r²SCAN+rVV10 gives the calcium hafnium fluoride Ca2HfF8 [C2/m] a cell volume (22 atoms) of 304.5 Å³.
PET-OMat-S (machine-learned potential) gives the Rh-Ni compound RhNi [I41/amd] a cell volume (Z = 4) of 99.58 Å³.